First-principles data

According to r²SCAN, La₂YNpO₈ (P2/m) has a calculated Eg of 0.76 eV. According to r²SCAN+rVV10 with HSE06 band edges, the cubic GeTe(100)/rhombohedral CaPdF₆(112̄0) heterointerface has a valence band offset Ev(GeTe) − Ev(CaPdF₆) of 3.77 eV and a conduction band offset Ec(GeTe) − Ec(CaPdF₆) of -0.39 eV. At the HSEsol level, BaSeS (Cmcm) shows a calculated Eg^dir of 1.976 eV. At the r²SCAN with HSE06 band edges level, Zn on Ba's site in Ba2ZnN2 (I4/mmm) (in the growth that favours it most) shows an E_form (EF at midgap) of 2.27 eV.